Calculated properties

Interstitial N in Zr2Ti2GaC3 in P63/mmc was studied in r2SCAN, where its binding energy of a single interstitial N atom equals 0.96 eV, its excess volume of the cell with one added N atom over the pristine cell equals 1.9 Å³ and its net cell magnetic moment change ΔM for one added N atom equals 0.00 Bohr magnetons.

$\mathrm{N_{i}}$ in SrGe$_4$O$_9$ in P321, #150 was studied in r2SCAN (remark: with one O atom pushed out of its site, with the framework broken), where its binding energy of a single interstitial N atom equals -3.21 eV.

$\mathrm{N_{i}}$ in Lu$_2$Y$_2$ScGe$_3$ in R$\bar{3}$m, #166 was studied in r2SCAN, where its binding energy of a single interstitial N atom equals 3.80 eV, its excess volume of the cell with one added N atom over the pristine cell equals -1.9 Å³ and its net cell magnetic moment change ΔM for one added N atom equals 0.00 Bohr magnetons.